formula	space group	functional	states at the Fermi level [per eV per atom]
LaHf2Rh2	I4/mmm	r²SCAN	0.81
BaAu₂Ga	Pmmn	r²SCAN	0.44
Sc₁₄HfTi	Amm2	r²SCAN	0.88
Ti2WPd	P4/mmm	r²SCAN	0.61
AgInS₂	P3m1	r2SCAN+rVV10	0.14
BaAu₂Zn₂In	P3̄m1	r²SCAN	0.41
Cu₅Zn₇Ga	Imm2	r²SCAN	0.18
BaRu₂Ge₂B	P4/mmm	r²SCAN	0.27
BaMoCoP₂	I4̄m2	r²SCAN	0.64
Nb2BSb	P63/mmc	r²SCAN	0.32
Ta₄FeRh	P4/mcc	r²SCAN	0.67
Gd5Pd2O12	C2/m	r²SCAN	0.47
Y₂Rh₂Sn₃	C2/m	r²SCAN	0.56
La2Rh5GaB2	P4/mbm	r²SCAN	0.35
CaAu2Ga	Pnma	r²SCAN	0.27
Ti₂MoNi	Fm3̄m	r²SCAN	0.48
FePt3Al	C2/c	r²SCAN	0.42
La₂Au₆Zn	P3̄m1	r²SCAN	0.42
CaPd2B	P6222	r²SCAN	0.49
Ni2MnSi	Fm-3m	r²SCAN	0.50
La₅MgCu₄	P4/mmm	r²SCAN	0.84
Sr₂Ni₁₂P₇	P6̄	r²SCAN	0.70
TaFe₄Co	F4̄3m	r²SCAN	1.13
Y₃Sc₂Ge₃	P6₃/mcm	r²SCAN	0.48